cesium metaniobate in P1̄ / r²SCAN / distance to the convex hull: 0.0 meV/atom / cohesive energy: 5.86 eV per atom / D_calc: 4.76 g/cm3
Ta3S4 in P-3m1 / r²SCAN / bulk modulus B: 57 GPa